DFT results

With DFT-r2SCAN, we obtain for Ba2Pd3Ga2 (C2/m) a R(450 nm) of 44 %, a R(550 nm) of 45 %, a R(633 nm) of 49 % and a R(650 nm) of 50 %.

Calculations on Ir1 Pt1 W1 (Imm2, no. 44) with DFT-r2SCAN yield a rigidity modulus of 170 GPa, an E-modulus of 436 GPa, a Poisson's coefficient ν of 0.28, a density of 21.2 g cm⁻³, a hydrostatic bulk modulus of 331 GPa and an elastic anisotropy (universal index) of 0.64.

With DFT-r2SCAN, we obtain for LaMnRhSi2 (I-4m2) a rigidity modulus of 75 GPa and an E-modulus of 186 GPa.

Calculations on Ba4PdAu2 (C2/m) with DFT-r2SCAN yield an elastic stiffness constant C11 of 33.6 GPa, an elastic stiffness constant C12 of 14.6 GPa, an elastic stiffness constant C13 of 15.3 GPa, an elastic stiffness constant C22 of 35.2 GPa, an elastic stiffness constant C23 of 18.9 GPa and an elastic stiffness constant C33 of 28.4 GPa.